r2SCAN meta-GGA gives Na3Sr2TaO6 (C2/m) (at 600 K) a lattice thermal conductivity κ_L of 2.3 W m⁻¹ K⁻¹, a lattice thermal conductivity κ_pure of isotopically pure material of 2.3 W m⁻¹ K⁻¹, a phonon thermal conductivity for a grain size of 100 nm of 1.8 W m⁻¹ K⁻¹, a phonon thermal diffusivity D_ph of 0.84 mm²/s, a C_V of 2.76 MJ/(m³ K) and an anharmonic linewidth/frequency (heat-capacity-weighted, %) of 7.6.